DFT results

At the r2SCAN+rVV10 level, K2PdBr4Cl2 (space group No. 12) shows a magnitude of the Br quadrupole coupling constant of 408 MHz, a highest Br NQR frequency of 204 MHz, a Vzz(Cl) of 25.9 ×10²¹ V/m², a Cl quadrupolar asymmetry parameter ηQ of 0.01, a magnitude of the Cl quadrupole coupling constant of 51.2 MHz and a highest Cl NQR frequency of 25.6 MHz.
According to r²SCAN, SrMg2AuZn (space group No. 107) has a Sr-4d N(EF) per eV per Sr atom of 1.02, an Au-5d N(EF) per eV per Au atom of 0.053 and a Zn-3d N(EF) per eV per Zn atom of 0.006.
At the r²SCAN level, Ca3Pt2Zn2As4 (space group No. 164) shows an imaginary dielectric function ε2 (interband only) at 0.5 eV of 3.0, an imaginary dielectric function ε2 (interband only) at 0.75 eV of 2.6, an imaginary dielectric function ε2 (interband only) at 1 eV of 2.6, an imaginary dielectric function ε2 (interband only) at 1.25 eV of 7.8, an imaginary dielectric function ε2 (interband only) at 1.5 eV of 11 and an imaginary dielectric function ε2 (interband only) at 2 eV of 6.4.
According to r2SCAN+rVV10 and r2SCAN, SrCaP2 (space group No. 189) has a wavenumber of the most intense infrared band of 240 cm-1, an intensity of the strongest IR band of 381 km/mol, a total intensity of the IR-active modes of 1286 km/mol and an ωLO,max of 307 cm-1.